DFT results

crystal & symmetry & functional & result \\
\hline
huanghoite (BaCe(CO$_3$)$_2$F) & - & HSE06 & max abs(m) in Ce atomic spheres 0.94 Bohr magnetons \\
BiFeSc2O6 & R3 & HSE06 & max abs(m) in Fe atomic spheres 4.05 Bohr magnetons; max abs(m) in O atomic spheres 0.10 Bohr magnetons \\